Simulation summary

TiN(100)/ScNiSb(110) stack, lattice match 2 by r²SCAN+rVV10 (remark: this method failed a lab check: work of separation) => interfacial work of separation 1.41 J/m^2
Pnnm In4Se3(010) on P-4m2 AlInP2(001) [zincblende (100)] by r²SCAN+rVV10 => interfacial work of separation 0.42 J/m^2, shortest film–substrate distance 2.67 angstrom, interface dipole Δ 0.01 eV
InNbO₄(010)/Ta₂O₅(110) stack, lattice match 3 by r²SCAN+rVV10 => interfacial work of separation 1.23 J/m^2, shortest film–substrate distance 2.03 angstrom, interface dipole Δ 0.102 eV
ScGe(111)/YF₃(010) stack by r²SCAN+rVV10 (remark: this method failed a lab check: work of separation) => interfacial work of separation 0.84 J/m^2